DFT results

RhPS4 [P-1] / HSE06 / theoretical band gap: 2.11 eV
tetragonal NaPt2Ga2 [P4/mbm, #127] / r²SCAN / colour CIELAB (L*): 78 / colour CIELAB (a*): 0.00 / colour CIELAB (b*): 10 / colour CIELAB (C*): 10
hexagonal LuIr3B2 [P6/mmm, #191] / optB88-vdW / theoretical band gap: 0.00 eV
triclinic MgMn2(PO4)2F2 [P-1, #2] / r2SCAN+U / elastic constant (C11): 212 GPa / elastic constant (C12): 44.9 GPa / elastic constant (C13): 59.0 GPa / elastic constant (C22): 242 GPa / elastic constant (C23): 57.1 GPa / elastic constant (C33): 122 GPa